Computed values

BaPt4Ga (F-43m) / HSE / volume of the conventional unit cell: 459.9 Å³ / number of formula units Z: 4 / volume per atom: 19.16 Å³